DFT results

| compound | space group | functional | mean distance from Al to its 4 nearest neighbours [Å] | mean distance from Ga to its 4 nearest neighbours [Å] |
|---|---|---|---|---|
| Y4AlGaSi4 | C2/m | r2SCAN meta-GGA | 2.641 | 2.655 |